First-principles data

## Se2TeZn3 (P3m1)
r2SCAN+rVV10 results
density: 5.49 g/cm³
cohesive energy: 2.86 eV/atom

## Li2GaBO4 (I-4)
r²SCAN results
density: 3.701 g/cm³
mean distance to the nearest neighbour: 1.655 Å
lattice constant a: 4.344 Å
lattice constant c: 7.531 Å
mean distance from the O site to its first shell of neighbours: 1.491 Å

## BHf2Ir6 (Fm-3m)
r²SCAN results
density: 19.39 g/cm³
energy above competing phases: -133 meV/atom
cohesive energy: 7.77 eV/atom
states at Fermi level: 0.34 per eV per atom

## Bi2In5Te (Cm)
r2SCAN+rVV10 results
density: 8.02 g/cm³

## ZnGeAsP (I212121)
r2SCAN+rVV10 results
density: 4.84 g/cm³
energy above competing phases: 7 meV/atom
cohesive energy: 3.33 eV/atom

## a-In0.58Sn0.31Si0.06W0.05O1.76
r2SCAN+rVV10 results
remark: a learned potential made the glass
density: 6.614 g/cm³
Young's modulus: 112.554 GPa
mean coordination of the cations: 5.650
mean bond length: 2.093 Å
formation energy: -1.888 eV/atom

## HgZn5STe3Se2 (Pm)
HSE results
density: 5.779 g/cm³
mean distance to the nearest neighbour: 2.516 Å
lattice constant a: 7.290 Å
lattice constant b: 4.202 Å
lattice constant c: 10.32 Å
β of the conventional cell: 90.29 °

## SrAgSn3 (I4mm)
r2SCAN+rVV10 results
density: 6.63 g/cm³
energy above competing phases: 30 meV/atom
cohesive energy: 3.46 eV/atom
states at Fermi level: 0.26 per eV per atom

## B31CuN32 (Imm2)
r2SCAN+rVV10 results
density: 2.46 g/cm³
cohesive energy: 6.79 eV/atom

## a-Si0.56Al0.17Ge0.16Zr0.11O1.915
r2SCAN+rVV10 results
remark: a learned potential made the glass
density: 3.03 g/cm³

## a-HfLuOxNy (Hf:Lu = 80:20, O:N = 50:50)
r2SCAN+rVV10 results
remark: a learned potential made the glass
density: 10.0 g/cm³

## Tl2TeO6 (P2/c)
r2SCAN+rVV10 results
density: 9.15 g/cm³
energy above competing phases: 43 meV/atom
cohesive energy: 3.67 eV/atom